DFT results

formula	symmetry	functional	result
U2Co3IrP4	P-4m2, No. 115	r²SCAN	density of states at the Fermi energy including spin-orbit interaction 0.55 per eV per atom
Tl4Ce3InSe8	R-3m, No. 166	r²SCAN+rVV10	density of states at the Fermi energy including spin-orbit interaction 0.33 per eV per atom
TaCr4Ga	F-43m, No. 216	r²SCAN	density of states at the Fermi energy including spin-orbit interaction 0.40 per eV per atom
TaPt5Zn4	P4/mmm, No. 123	r²SCAN	density of states at the Fermi energy including spin-orbit interaction 0.30 per eV per atom; cohesive energy with SOC 4.53 eV per atom
Cr2RhIr	Pmmm, No. 47	r²SCAN	density of states at the Fermi energy including spin-orbit interaction 1.16 per eV per atom; cohesive energy with SOC 4.85 eV per atom
NiCoTe2	Ibam	r²SCAN+rVV10	density of states at the Fermi energy including spin-orbit interaction 0.56 per eV per atom
Ba4SnBi	I41/amd	r²SCAN	density of states at the Fermi energy including spin-orbit interaction 0.34 per eV per atom
Ba2Pd4Sn3Bi	P-4m2, No. 115	r²SCAN	density of states at the Fermi energy including spin-orbit interaction 0.55 per eV per atom
Ba3RhSn3	C2/m, No. 12	r²SCAN	density of states at the Fermi energy including spin-orbit interaction 0.43 per eV per atom
La2IrIn8	P4/mmm	r²SCAN	density of states at the Fermi energy including spin-orbit interaction 0.39 per eV per atom
Ba5Ga3Al2Sn	P-6m2, No. 187	r²SCAN	density of states at the Fermi energy including spin-orbit interaction 0.41 per eV per atom
La2Au4Ga3Sb	P-4m2, No. 115	r²SCAN	density of states at the Fermi energy including spin-orbit interaction 0.42 per eV per atom
C18H8N4Se2Te2	P-1, No. 2	r²SCAN+rVV10	density of states at the Fermi energy including spin-orbit interaction 0.05 per eV per atom
Ba4Bi3FeO12	Im-3m, No. 229	r²SCAN+U	density of states at the Fermi energy including spin-orbit interaction 0.06 per eV per atom
NiVTe2	Cmce, No. 64	r²SCAN+rVV10	density of states at the Fermi energy including spin-orbit interaction 0.29 per eV per atom
HfFe6Ge6	Immm, No. 71	r²SCAN	density of states at the Fermi energy including spin-orbit interaction 0.39 per eV per atom